Computed values

Calculations on In2WO3 (Cmcm) (spin polarization neglected) with r²SCAN yield a ρ_calc of 6.54 g cm⁻³, a cohesive energy of 5.02 eV/atom and a DOS(E_F) of 0.178 per eV per atom.
Calculations on Te vacancy in Ba3SnTeS4 (Cmcm) (in the growth that favours it most) with r²SCAN+rVV10 with HSE06 band edges (remark: further charges may be stable) yield a formation energy at the VBM for charge state +2 of -0.53 eV and a formation energy at the VBM for charge state 0 of 0.90 eV.
Calculations on barium zinc oxysulfide (Pca21) with r²SCAN yield a 44 component of the elastic stiffness tensor in Voigt notation of 16.3 GPa, a 55 component of the elastic stiffness tensor in Voigt notation of 22.8 GPa and a 66 component of the elastic stiffness tensor in Voigt notation of 18.0 GPa.
With r²SCAN shifted to the HSE06 gap, we obtain for La4Ge3S12 (R3c) an E_onset (direct absorption, α = 1/μm) of 3.15 eV, a calculated absorption onset relative to the band gap of 0.14 eV, an E_onset (direct absorption, α = 10/μm) of 3.77 eV, an absorption coefficient at 589 nm from direct transitions of 0.00 per μm and an ideal solar conversion efficiency of a 0.5 micron thick PV cell without phonon-assisted absorption of 2.9 %.
Calculations on crystalline Ru3Zr on Al2O3, interfacial oxygen 4.5 nm⁻² with r²SCAN with HSE06 band edges (remark: a learned potential made the glass; doubtful) yield an E_F − E_v at the interface of 4.296 eV.
Calculations on TiFeRhPt (I-4m2) with r²SCAN yield a spectral reflectance R(λ) at 450 nm of 56 %, a spectral reflectance R(λ) at 550 nm of 62 %, a spectral reflectance R(λ) at 633 nm of 60 % and a spectral reflectance R(λ) at 650 nm of 60 %.
With r²SCAN, we obtain for Hf2Zr3Sb3 (P63/mcm) a Hf 5d PDOS per atom integrated over occupied states of 3.4, a hafnium 5d band centre (filled states only, Fermi level at zero) of -2.41 eV, a Zr 4d PDOS per atom integrated over occupied states of 3.2, a zirconium 4d band centre (filled states only, Fermi level at zero) of -2.04 eV, a Sb 5s PDOS per atom integrated over occupied states of 1.4 and an antimony 5s band centre (filled states only, Fermi level at zero) of -10.70 eV.
With r²SCAN, we obtain for TiPd4Zn5 (P4/mmm) an average volume per atom of 14.2 Å³/atom.
With GGA-PBEsol, we obtain for NbRhAu (I4mm) a resistivity–mean free path product in the basal plane of 13.06 10⁻¹⁶ Ω m² and a ρλ figure of merit for c-axis transport of 12.78 10⁻¹⁶ Ω m².
With r²SCAN with HSE06 band edges, we obtain for ScNi on N-terminated diamond(110) (remark: this method failed its lab check) an E_c − E_F at the interface of 1.19 eV and an E_F − E_v at the interface of 4.10 eV.
With r²SCAN, we obtain for tricalcium aluminate (I4/mmm) an Al 3p PDOS per atom integrated over occupied states of 0.7, a centroid of the occupied Al 3p PDOS (E_VBM = 0) of -4.37 eV, an O 2p PDOS per atom integrated over occupied states of 5.3 and a centroid of the occupied O 2p PDOS (E_VBM = 0) of -2.87 eV.
With r²SCAN, we obtain for a random alloy of SrW0.9Mo0.1O4 (I41/a) a mean first-shell distance R for W–O pairs of 1.79 Å and a mean first-shell distance R for Mo–O pairs of 1.77 Å.
Calculations on Ti2MnFe3 (R-3m) with r²SCAN yield a spectral reflectance R(λ) at 450 nm of 52 %, a spectral reflectance R(λ) at 550 nm of 62 %, a spectral reflectance R(λ) at 633 nm of 64 % and a spectral reflectance R(λ) at 650 nm of 64 %.
Calculations on TiAt2 (P-3m1) with r²SCAN+rVV10 shifted to the HSE06 gap yield a calculated absorption onset relative to the band gap of 0.24 eV, an E_onset (direct absorption, α = 10/μm) of 2.56 eV, an absorption coefficient at 589 nm from direct transitions of 0.00 per μm and an ideal solar conversion efficiency of a 0.5 micron thick PV cell without phonon-assisted absorption of 10.2 %.
Calculations on Bi substituting for Ir (site 1 of 2) in Ir2Si (Pnma) (1 in 16) with optB88-vdW (remark: doubtful: it includes the strain energy of another functional's geometry) yield a substitutional energy of 3.63 eV.
With r²SCAN, we obtain for the cubic barium fluoride (110) surface (top layer BaF2, then BaF2) an outward relaxation of surface Ba atoms relative to the slab center of -0.14 Å and an outward relaxation of surface F atoms relative to the slab center of -0.07 Å.
Calculations on Mg7Ti9N16 (R-3m) with r²SCAN yield a magnetic moment per atom of 0.00 μ_B/atom.
Calculations on Zn2MnNpO6 (R-3) with r²SCAN+U shifted to the HSE06 gap yield a calculated absorption onset relative to the band gap of 0.28 eV, an E_onset (direct absorption, α = 10/μm) of 1.87 eV, an absorption coefficient at 589 nm from direct transitions of 22 per μm and an ideal solar conversion efficiency of a 0.5 micron thick PV cell without phonon-assisted absorption of 22.0 %.
With DD-RSH-CAM, we obtain for H_i in SrBi2O4 (C2/m) a transition level (+/−) above E_v of 4.24 eV and a transition level (+/−) below E_c of 0.56 eV.
Calculations on Ag3OsBr2F6 (C2/m) with r²SCAN shifted to the HSE06 gap yield a calculated absorption onset relative to the band gap of 0.09 eV, an E_onset (direct absorption, α = 10/μm) of 2.36 eV, an absorption coefficient at 589 nm from direct transitions of 2.7 per μm and an ideal solar conversion efficiency of a 0.5 micron thick PV cell without phonon-assisted absorption of 19.5 %.
With r²SCAN+rVV10, we obtain for CsNa3Tl2I6 (C2/m) an average QTAIM charge of Cs of 0.79 e, an average QTAIM charge of Na of 0.87 e, an average QTAIM charge of Tl of 0.59 e and an average QTAIM charge of I of -0.77 e.
Calculations on CuMg30ZnO32 (Pmmm) with r²SCAN+U yield an average volume per atom of 9.3 Å³/atom.
Calculations on Mo(110) on Al2SiO5(101) (andalusite structure) with r²SCAN+rVV10 yield an equilibrium interfacial distance d_0 of 1.63 Å.
With HSE06 + spin-orbit coupling, we obtain for an In0.3125Al0.6875N/AlN heterostructure on a (0001) GaN substrate a conduction-band edge of the second layer above that of the first layer of 1.62 eV and a calculated band gap E_g of the second layer of 5.08 eV.